Simulation summary

- Cs$_{2}$MnI$_{5}$ in P4/mmm, No. 123: r²SCAN+U+rVV10 absolute local spin moment on Mn including SOC 4.40 Bohr magnetons, net spin moment with SOC 4.16 μB per formula unit
- TiMnIr$_{2}$ in Fm-3m, No. 225: DFT-r2SCAN absolute local spin moment on Mn including SOC 3.93 Bohr magnetons, absolute local spin moment on Ir including SOC 0.39 Bohr magnetons, net spin moment with SOC 4.91 μB per formula unit
- OsClF3 in P-1: r²SCAN+rVV10 absolute local spin moment on Os including SOC 0.57 Bohr magnetons
- Cs$_{3}$NpCl$_{6}$ in C2/m, No. 12: r²SCAN+rVV10 absolute local spin moment on Np including SOC 3.55 Bohr magnetons, net spin moment with SOC 3.88 μB per formula unit
- AcCuPu$_{2}$N$_{4}$ in Cmcm, No. 63: DFT-r2SCAN absolute local spin moment on Pu including SOC 3.49 Bohr magnetons, absolute local spin moment on N including SOC 0.14 Bohr magnetons, net spin moment with SOC 7.70 μB per formula unit
- Ni2CrTe3 in P21/m: r²SCAN+rVV10 absolute local spin moment on Cr including SOC 2.94 Bohr magnetons, absolute local spin moment on Te including SOC 0.12 Bohr magnetons
- monoclinic CePd2Sn2 in P2_1/m: DFT-r2SCAN absolute local spin moment on Ce including SOC 1.02 Bohr magnetons
- Ni$_{2}$IrZn in Cm, No. 8: DFT-r2SCAN absolute local spin moment on Ir including SOC 0.19 Bohr magnetons
- Ba$_{2}$ScBi$_{2}$ in Ibam, No. 72: r²SCAN+rVV10 absolute local spin moment on Sc including SOC 0.51 Bohr magnetons
- Rb$_{3}$CuHg$_{2}$Cl$_{9}$ in C2/m, No. 12: r²SCAN+U+rVV10 absolute local spin moment on Cu including SOC 0.53 Bohr magnetons
- SrCaBiCmO$_{6}$ in P-1, No. 2: DFT-r2SCAN Cm-site μ$_{spin}$ magnitude (incl. SO coupling) 6.08 Bohr magnetons
- CrTaO$_{4}$ (chromium(III) tantalate) in Pbcn, No. 60: r²SCAN+U absolute local spin moment on Cr including SOC 2.46 Bohr magnetons